Calculated properties

cesium sodium arsenide Cs2NaAs (No. 194) | r²SCAN+rVV10 | net moment per formula unit: 0.00 μB
LiNiO2 (P21/c) | optB86b-vdW (remark: other calculations of this phase find no net moment) | net moment per formula unit: 1.00 μB